Computed values

Within r2SCAN+U, BaFeF₅ [P2₁/c] is found to have a Ba root mean square displacement (1D RMSD) at 0 K of 0.039 angstrom, a Fe root mean square displacement (1D RMSD) at 0 K of 0.042 angstrom and a F root mean square displacement (1D RMSD) at 0 K of 0.068 angstrom.
Within r²SCAN, Hf₂RuGa₃ [P6₃/mmc] is found to have an average Bader volume of Hf of 15.5 Å3, an average Bader volume of Ru of 20.4 Å3 and an average Bader volume of Ga of 15.5 Å3.